Calculated properties

At the r²SCAN+rVV10 level, YCu2O4 (space group I4_1/a) shows an enthalpy of formation of -1.97 eV per atom.

According to r²SCAN+rVV10, Cs2Mo3S3 (space group P-6m2) has an enthalpy of formation of -0.89 eV per atom.

At the DFT (r2SCAN) level, SmSF (space group P4/nmm) shows an enthalpy of formation of -3.38 eV per atom.

According to hybrid DFT (HSE06), CsCrWCl6 (space group Cm) has an enthalpy of formation of -1.36 eV per atom.

According to DFT (r2SCAN), NbVC (space group P3m1) has an enthalpy of formation of -0.55 eV per atom.

At the DFT-PBE level, AgCuPt (space group F-43m) shows an enthalpy of formation of 0.25 eV per atom.

According to PET-OMat-S (machine-learned potential), NbSiC2 (space group P6_3mc) has an enthalpy of formation of 0.14 eV per atom.

At the r²SCAN+D4 level, (C3N3Cl3)(Cl2)2 (space group Cm) shows an enthalpy of formation of -0.08 eV per atom.